Calculations on SrCuP [P63/mmc] with HSE06 + SOC yield an effective mass of holes m$_h$ along the highest-mass direction of 0.94 m_e, a DOS effective mass m*$_{DOS}$ (holes) of 0.37 m_e and a hole effective density of states (Nv) at 300 K of 5.7e+18 cm^-3.

With DFT (r2SCAN), we obtain for Tc3N [P-6m2] a line resistivity at 8 nm linewidth and 300 K (square cross-section, r2SCAN) of 16.1 μΩ cm.

With PET-OMat-S (machine-learned potential), we obtain for tetragonal YCuSi [P4/nmm, no. 129] a Voigt–Reuss–Hill shear modulus of 55.11 GPa, an E$_{Hill}$ of 137.2 GPa, an elastic stiffness coefficient c$_{11}$ of 160.8 GPa, an elastic stiffness coefficient c$_{12}$ of 37.77 GPa, an elastic stiffness coefficient c$_{13}$ of 65.65 GPa and an elastic stiffness coefficient c$_{33}$ of 146.1 GPa.

Calculations on As on S's site in SrS3 [Aea2] (site 4a at 0 0 0.46) with hybrid DFT (HSE06) yield an ε(0/1-) − E$_v$ of 0.94 eV and an E$_c$ − ε(0/1-) of 1.09 eV.